Calculated properties

* C14 TiZn2(11-22) in P6_3/mmc: r2SCAN meta-GGA E_vac − EF 4.21 eV
* rhombohedral AuF6Rb in R-3: r2SCAN0 computed minimum direct energy gap 5.620 eV
* rhombohedral ordered In0.75Ga0.25Se in R3m, +3% (0001) biaxial strain: rVV10 frequency of the lowest Γ-point optical mode (negative values denote imaginary frequencies) 20.09 cm^-1
* monoclinic scandium carbodiimide in C2/m: r2SCAN meta-GGA number of 3d electrons per scandium atom in filled states 1.3, centroid of the occupied Sc 3d PDOS (E_VBM = 0) -3.96 eV, number of 2p electrons per carbon atom in filled states 1.9, centroid of the occupied C 2p PDOS (E_VBM = 0) -5.34 eV, number of 2p electrons per nitrogen atom in filled states 3.9, centroid of the occupied N 2p PDOS (E_VBM = 0) -3.96 eV
* orthorhombic Al3GaN5Y in Imm2, +1% (100) biaxial strain: SevenNet-l3i5 (machine-learned potential) volume per atom 12.4 Å3/atom
* orthorhombic Ni3Pt in Pmm2: r2SCAN meta-GGA 3d-projected local density of states at the Fermi level per eV per nickel atom 1.29, 5d-projected local density of states at the Fermi level per eV per platinum atom 0.54
* cubic La2O7Pt2 in Fd-3m, at a temperature of 300 K: r2SCAN meta-GGA median phonon MFP for thermal transport 140 nm, v_median of heat-carrying phonons 2.7 km/s, median relaxation time of heat-carrying phonons 49 ps
* Nb2NiSe2S4 in C2/m: r2SCAN+rVV10 elastic tensor component C44 21.3 GPa, elastic tensor component C55 17.6 GPa, elastic tensor component C66 11.5 GPa, elastic tensor component C15 2.9 GPa, elastic tensor component C25 3.2 GPa, elastic tensor component C35 19.0 GPa
* Ra2AmReO6 in Fm-3m: r2SCAN meta-GGA magnetization M 0.00 μ_B/atom
* CuBr(110) on top of Si(110): r2SCAN+rVV10 separation work 1.35 J/m², d_min (film–substrate) 2.20 angstrom, interface dipole Δ -0.489 eV
* rhombohedral barium aluminum niobate in R-3m: r2SCAN meta-GGA shear modulus 70.5 GPa, Young's modulus 181 GPa, ν 0.28, mass density 6.06 g/cc, bulk modulus B 140 GPa, universal anisotropy factor AU 0.45
* orthorhombic PSbSnZn in I2_12_12_1: r2SCAN+rVV10 linear pressure coefficient of Eg 45.0 meV/GPa, computed bandgap volume deformation potential αV -2.73 eV, computed volume deformation potential of the minimum direct band gap -2.73 eV, bulk modulus B 60.6 GPa
* trigonal AlMo2 in P-3m1: DFT-LDA frequency of the lowest Γ-point optical mode (negative values denote imaginary frequencies) 189.5 cm^-1
* tetragonal Cr3Rh4Si in I4/mmm: r2SCAN meta-GGA volume per atom 13.4 Å3/atom
* Ba5Si2N6 in P212121, Al on Si's site, site 4a at 0.19 0.38 0.15: r2SCAN with HSE06 band edges (-/0) acceptor level above the valence band 0.70 eV, (-/0) acceptor level below the conduction band 1.77 eV
* rhombohedral MoN3Ta2 in R32, uniaxial ε_[0001] = +2%, ε⊥ = 0: PET-MAD-S 1.6 (machine-learned potential) frequency of the lowest Γ-point optical mode (negative values denote imaginary frequencies) 174.0 cm^-1
* SmAsSe in P4/nmm: r2SCAN meta-GGA reflectance dip wavelength 480 nm, reflectivity at the bottom of the spectral dip 20 %
* orthorhombic PPbSe4Tl in Pna2_1: r2SCAN+rVV10 DOS effective mass md* of the conduction band 0.41 m_e, effective density of states for electrons at T = 300 K 6.6e+18 cm^-3, energy separation to the next conduction band 0.20 eV, hole effective mass mh* 0.82 m_e, hole density-of-states effective mass 2.1 m_e, effective density of states in the valence band at 300 K 7.8e+19 cm^-3
* orthorhombic ordered Sr0.5Ca1.5Si in Pmc2_1: HSE06 + spin-orbit coupling intrinsic Saa(600 K) -683 μV/K, intrinsic Saa(900 K) -465 μV/K, intrinsic Sbb(600 K) -500 μV/K, intrinsic Sbb(900 K) -417 μV/K, Seebeck coefficient Sc of the undoped material at 600 K 384 μV/K, Seebeck coefficient Sc of the undoped material at 900 K 171 μV/K
* tetragonal FeRh2Sn in I4/mmm: r2SCAN meta-GGA number of 4d electrons per rhodium atom in filled states 8.5, rhodium 4d band centre (filled states only, Fermi level at zero) -2.95 eV, number of 3d electrons per iron atom in filled states 6.4, iron 3d band centre (filled states only, Fermi level at zero) -3.95 eV, number of 5s electrons per tin atom in filled states 1.3, tin 5s band centre (filled states only, Fermi level at zero) -8.93 eV
* Ca3Ce2NpN6 in C2/m: r2SCAN meta-GGA electron effective mass at 2° from the normal to the ab plane 4.6 m_e, effective mass mn* for electrons 2° away from the a axis 19 m_e, electron effective mass me* along the b direction 32 m_e
* monoclinic Ba2Cu2HfS5 in C2/m: r2SCAN meta-GGA bulk modulus B0 60 GPa
* GaAs0.25Sb0.75/InAs on GaAs0.0625Sb0.9375(001): HSE06 + spin-orbit coupling band offset CBM(InAs) − CBM(GaAs0.25Sb0.75) -0.601 eV, band offset VBM(GaAs0.25Sb0.75) − VBM(InAs) 0.514 eV, computed energy gap of GaAs0.25Sb0.75 0.390 eV, computed energy gap of InAs 0.303 eV
* Ce6TaO12 in R-3: r2SCAN+U electric field gradient (EFG) Vzz at tantalum nuclei 21.6 ×10²¹ V/m², asymmetry parameter of the electric field gradient at Ta 0.00, unsigned quadrupole coupling constant (QCC) of Ta 1657 MHz, highest nuclear quadrupole resonance frequency of tantalum 355 MHz
* AgInTe2(001)/HgCdTe2(001) [zincblende (100)]: r2SCAN+rVV10 with dielectric-dependent hybrid r2SCAN band edges (remark: not checked against measurements) band offset VBM(AgInTe2) − VBM(HgCdTe2) 0.13 eV, band offset CBM(AgInTe2) − CBM(HgCdTe2) 0.56 eV
* tetragonal NbSbTi2(110) in P4/mmm, thickness t = 4.9 Å: r2SCAN meta-GGA E_vac − EF 4.29 eV
* monoclinic CS5Y5(100) in C2/m, thickness t = 11.5 Å: HSE06 hybrid DFT density of states within about 0.2 eV of the Fermi energy 0.182 states/eV per atom
* orthorhombic As2Ga3N2Y in Pmm2: r2SCAN meta-GGA volume per atom 17.8 Å3/atom
* tetragonal ordered CuIn0.5Ga1.5 in P-4m2: r2SCAN meta-GGA (remark: metallic, and in good metals electrons carry most of the heat) Pugh's ductility index (B/G) 2.51, longitudinal sound velocity 4.20 km/s, transverse acoustic velocity 2.14 km/s, mean acoustic wave velocity 2.40 km/s, Debye temperature 277 K, minimum lattice thermal conductivity κ_min 0.71 W m-1 K-1
* tetragonal calcium titanate perovskite, valence-band holes: r2SCAN + spin-orbit coupling largest ratio of power factor to scattering time at 300 K 30 ×10¹⁰ W/(m K² s), largest ratio of power factor to scattering time at 600 K 63 ×10¹⁰ W/(m K² s), largest ratio of power factor to scattering time at 900 K 82 ×10¹⁰ W/(m K² s)
* triclinic Ni7PdSi8 in P-1, neutral point defect v_{Si}, Si-rich chemical potentials, position 2i, (x, y, z) = (0.21, 0.62, 0.13): r2SCAN meta-GGA ΔEf 1.25 eV
* LaAuSO2 in P21: HSE06 hybrid DFT volume per atom 20.5 Å3/atom